Task: estimate the r²SCAN+D3(BJ)-ATM result for monoclinic BiVO<sub>4</sub> (space group C2, No. 5).
Answer: average high-frequency dielectric constant 4.665 and directionally averaged long-wavelength refractive index 2.160
Measurements on BiVO4 (phase not stated) find a refractive index of 2.45 (at 670 nm, mean index).

Q: What does PBEsol give for Cs3BS2O (space group Pm)?
A: The average high-frequency dielectric constant is 2.430 and the directionally averaged long-wavelength refractive index is 1.559.

Task: estimate the PBEsol result for Lu2Ge2O7 (space group C2/m).
Answer: average high-frequency dielectric constant 3.608 and directionally averaged long-wavelength refractive index 1.900

Task: estimate the PBEsol result for monoclinic Al<sub>2</sub>Te<sub>3</sub>Se<sub>2</sub> (space group Cm, No. 8).
Answer: average high-frequency dielectric constant 13.68 and directionally averaged long-wavelength refractive index 3.699

Task: estimate the EV93 result for cubic Mg<sub>3</sub>HgS<sub>4</sub> (space group P-43m, No. 215) (ε<sub>biax</sub> = +2% in the (110) plane).
Answer: average high-frequency dielectric constant 4.497 and directionally averaged long-wavelength refractive index 2.121

Task: estimate the r2SCAN result for monoclinic YAgS<sub>2</sub> (space group P2/m, No. 10).
Answer: average high-frequency dielectric constant 6.182 and directionally averaged long-wavelength refractive index 2.486

Q: What does PBEsol+D3(BJ) give for Zn2SiO4 (space group I-42d) (at 9 GPa)?
A: The average high-frequency dielectric constant is 3.435, the directionally averaged long-wavelength refractive index is 1.853 and the optical birefringence (extraordinary minus ordinary) is -0.021.
As measured, Zn2SiO4 (willemite, R-3) at ambient pressure has a refractive index of 1.691 (at 589 nm) and a size of the birefringence of 0.03 (at 589 nm).

Q: What does r2SCAN give for orthorhombic Sr<sub>2</sub>Ta<sub>2</sub>O<sub>7</sub> (space group Cmcm, No. 63) (applied [100]–[001] shear of +2.25%)?
A: The average high-frequency dielectric constant is 4.125 and the directionally averaged long-wavelength refractive index is 2.031.

Task: estimate the SOGGA11 result for monoclinic C<sub>8</sub>H<sub>6</sub>Te<sub>2</sub> (space group P2<sub>1</sub>/c, No. 14).
Answer: average high-frequency dielectric constant 3.626 and directionally averaged long-wavelength refractive index 1.904

Q: What does PBEsol give for Ca3TaN3 (space group Cmcm) (remark: doubtful)?
A: The average high-frequency dielectric constant is 10.40 and the directionally averaged long-wavelength refractive index is 3.224.

Q: What does PBEsol give for monoclinic CsAuSe<sub>3</sub> (space group C2/c, No. 15) (applied [001]–[010] shear of +2.4%) (remark: doubtful)?
A: The average high-frequency dielectric constant is 8.642 and the directionally averaged long-wavelength refractive index is 2.940.

Task: estimate the r2SCAN result for tetragonal Cu<sub>2</sub>GaAlSe<sub>4</sub> (space group I-4, No. 82) (remark: doubtful).
Answer: average high-frequency dielectric constant 8.097, average κ<sub>L</sub> at 300 K 6.952 W m⁻¹ K⁻¹, lattice thermal conductivity κ<sub>⊥</sub> (normal to c) at 300 K 6.740 W m⁻¹ K⁻¹, phonon thermal conductivity along the c-axis at 300 K 7.377 W m⁻¹ K⁻¹, average κ<sub>L</sub> at 300 K (isotopically pure) 7.010 W m⁻¹ K⁻¹ and directionally averaged long-wavelength refractive index 2.845
Measurements on CuAl0.5Ga0.5Se2 (alloy, I-42d) find an electronic permittivity of 6.48 (single crystal, in the basal plane, from reflectivity at 3000-4000 cm-1, infrared reflectivity).